First-principles data

| Formula | Symmetry | Method | Result |
|---|---|---|---|
| NiAs-type niobium(II) sulfide | P6_3/mmc | PBEsol | unit cell volume (4 atoms) 60.44 Å³ |
| Sr2VPtO6 | Fm-3m | PET-OMAD-S (machine-learned potential) | unit cell volume 473.4 Å³; number of atoms in the cell 40 |
| MnO6Pb2Re | R3m | r2SCAN+rVV10 | unit cell volume (hexagonal axes) 390.9 Å³; number of formula units Z 3; volume per atom 13.03 Å³ |
| palladium monohydride | Fm-3m | r2SCAN | unit cell volume (8 atoms) 69.44 Å³; volume per atom 8.680 Å³ |
| CaZrCu2 | P4/mmm | MS0 | unit cell volume 78.83 Å³; number of formula units Z 1 |
| In2NbO5 | P1 | r2SCAN | unit cell volume (Z = 8) 880.0 Å³ |
| HfMo2O8Ti | P2 | PBE | unit cell volume 155.4 Å³; number of atoms in the cell 12 |
| W3SiC | Cmcm | PBEsol | unit cell volume (Z = 4) 260.2 Å³; volume per atom 13.01 Å³ |
| HfWVTe6 | P3m1 | r2SCAN+rVV10 | unit cell volume (9 atoms) 246.1 Å³; volume per atom 27.34 Å³ |
| BeClH | Immm | r2SCAN+rVV10 | unit cell volume 200.2 Å³; number of formula units Z 4; volume per atom 16.68 Å³ |
| HPuS | P-6m2 | r2SCAN | unit cell volume (Z = 1) 48.60 Å³ |
| Al3BiO6 | Pm | PBEsol | unit cell volume (Z = 1) 141.7 Å³ |